- BiInO2 (space group P63/mmc, No. 194): G0W0@HSE06 with spin-orbit coupling E_inv (G0W0, negative for inverted bands) 0.59 eV, class margin from G₀W₀ quasiparticle energies 0.59 eV
- Br2Cl2W (space group C2/m, No. 12): r2SCAN+U+rVV10 size of the spin moment per tungsten atom with spin-orbit interaction included 1.19 μB
- Ba2Cl6Co (space group P21/c, No. 14): r2SCAN+U+rVV10 maximum sphere-projected spin moment 2.66 μB, average spin splitting within 1 eV below the valence band maximum 0.012 eV, average spin splitting in the lowest 1 eV of unoccupied states 0.006 eV, stabilization energy of the best altermagnetic state over the best competing magnetic state -0.1 meV per magnetic atom
- CsK2MnO8P2 (space group C2/m, No. 12): r2SCAN+U m*_DOS (electrons) 21 m₀, effective density of states at the conduction band edge at 300 K 2.4e+21 cm^-3, E(next same-spin CB) − E(lowest CB) 2.19 eV, effective hole mass 12 m₀, density of states effective mass of holes 8.9 m₀, effective density of states for holes at T = 300 K 6.6e+20 cm^-3
- BIn2N7Sc4 (space group I4mm, No. 107): MACE-MPA-0 (machine-learned potential) volume per atom 11.7 Å3/atom
- Ru(10-10) on BaSnO3(100): r2SCAN+rVV10 (remark: this method failed a lab check: work of separation) work of separation W_sep 2.44 J m-2
- ordered SrI0.5Cl1.5 (space group Amm2, No. 38): r2SCAN+rVV10 effective mass of electrons 0.45 m₀
- I6MoO18Rb2 (space group R-3, No. 148): r²SCAN E_hull 57 meV atom⁻¹, crystal binding energy relative to isolated atoms 3.18 eV atom⁻¹, calculated density 4.97 g/cm^3, SOC-corrected formation energy -0.730 eV atom⁻¹
- ZnAgRhH6 (space group F-43m): MS2 volume per atom 8.1 Å3/atom
- Ga6S22Te6W11 (space group P-6, No. 174): r2SCAN+rVV10 E_f -0.69 eV atom⁻¹
- chalcopyrite AgAlSe2 (space group I-42d), Mg on Al's site, in the growth that favours it most: r2SCAN with HSE06 band edges formation energy (E_F = E_g/2) 0.15 eV
- HfS6SnU (space group P-31c, No. 163): r2SCAN+rVV10 E_hull 142 meV atom⁻¹, crystal binding energy relative to isolated atoms 5.08 eV atom⁻¹, calculated density 5.52 g/cm^3, SOC-corrected formation energy -1.250 eV atom⁻¹